Simulation summary

1. La2Pd4Zn3Ga in P-4m2: DFT (r2SCAN) CIELAB lightness L* 81, a* value -2, color parameter b* 9, chroma in the CIE L*a*b* colour space 9
2. Pa2CH2 in P-3m1: DFT (r2SCAN) CIELAB lightness L* 68, a* value 3, color parameter b* 0.00, chroma in the CIE L*a*b* colour space 3